Calculated properties

At the r2SCAN+rVV10 level, CaY₅Bi₆ (space group C2/m, no. 12) shows a cell volume V (24 atoms) of 756.0 Å³ and a volume per atom of 31.50 Å³.

According to LDA+U, SnOS (space group P4/nmm, no. 129) has a conventional cell volume (6 atoms) of 90.80 Å³ and a volume per atom of 15.13 Å³.